Calculated properties

| Formula | Space group | Functional | Result |
|---|---|---|---|
| Zn2Cd2SSeTe2 | Pm | PET-OMat-S (machine-learned potential) | unit cell volume (16 atoms) 459.3 Å³; volume per atom 28.71 Å³ |
| SnC₆Si | No. 82 | GGA-PBEsol | cell volume V 140.5 Å³; number of formula units Z 2 |
| Ti₂In | No. 63 | GGA-PBEsol | unit cell volume (12 atoms) 213.8 Å³ |
| InAl5P4As2 | P3m1 | GGA-PBEsol | conventional cell volume (Z = 1) 264.0 Å³ |
| RbLuF₄ | No. 63 | PBE0 | volume of the unit cell 494.2 Å³; number of atoms in the cell 24 |
| CrFe₄Cu | No. 216 | r²SCAN+rVV10 | cell volume V 309.6 Å³; number of formula units Z 4 |
| LiBiHg₄S₃ | No. 215 | r²SCAN+rVV10 | volume of the unit cell 242.0 Å³; number of formula units Z 1; volume per atom 26.89 Å³ |
| Lu5S2 | C2/c | r2SCAN meta-GGA | volume of the conventional unit cell 656.3 Å³; number of atoms in the cell 28 |
| double perovskite barium nickel tungstate | - | HSE06 hybrid DFT | unit-cell volume (40 atoms) 524.8 Å³; volume per atom 13.12 Å³ |
| Al3B3N3SbP2 | P31m | PBEsol+D3(BJ) | cell volume V 144.4 Å³; number of atoms in the cell 12 |
| Ti₁₂Cu₃Ni | No. 139 | PET-OMat-S (machine-learned potential) | unit cell volume (32 atoms) 501.5 Å³ |
| KHfO₃ | No. 12 | r2SCAN meta-GGA | unit cell volume 283.5 Å³; number of formula units Z 4 |